First-principles data

Crystal & Symmetry & Theory & Calculated absorption onset energy minus bandgap [eV] & E_onset (direct absorption, α = 10/μm) [eV] & Optical absorption coefficient for vertical transitions at a wavelength of 589 nm [per μm] & Theoretical maximum power conversion efficiency of a 0.5 μm thick solar cell from direct absorption [%] \\
\hline
ordered Mg0.25Cd0.75O & Pmmm, orthorhombic & r2SCAN shifted to the HSE06 gap & 1.48 & 3.35 & 0.074 & 4.7 \\
TlRuH2Cl8 & P-1 & r2SCAN+rVV10 shifted to the HSE06 gap & 0.38 & 2.91 & 0.22 & 11.0 \\
GaNaP & C2/m, monoclinic & r2SCAN shifted to the HSE06 gap & 0.37 & 2.40 & 6.6 & 21.5 \\
Ge4Te3Se & P2/c & r2SCAN+rVV10 shifted to the HSE06 gap & 0.13 & 0.98 & 140 & 17.3 \\
SrSn3Te4 & P4/mmm & r2SCAN+rVV10 shifted to the HSE06 gap & 0.16 & 1.04 & 100 & 14.7 \\
ULa2Ba3N6 & C2/m, monoclinic & r2SCAN shifted to the HSE06 gap & 0.45 & 2.04 & 11 & 22.7 \\
Bi2Sr6SbN & P2_1/c, monoclinic & r2SCAN+rVV10 shifted to the HSE06 gap & 0.17 & 1.82 & 17 & 26.1 \\
RuTlO3 & R-3, rhombohedral & r2SCAN+rVV10 shifted to the HSE06 gap & 0.20 & 1.63 & 63 & 25.8 \\